DFT results

Task: estimate the r2SCAN with spin–orbit coupling result for p-type carriers in Ca1 O24 P6 Ti4 (R-3, no. 148) (remark: The holes are so heavy that they may hop rather than move in bands, which the calculation assumes).
Answer: (S²σ/τ)_max at T = 300 K 5.3 ×10¹⁰ W/(m K² s), (S²σ/τ)_max at T = 600 K 4.5 ×10¹⁰ W/(m K² s) and (S²σ/τ)_max at T = 900 K 4.2 ×10¹⁰ W/(m K² s)

Q: What does r2SCAN give for double perovskite Ba2CaTeO6?
A: The me* is 0.50 m0.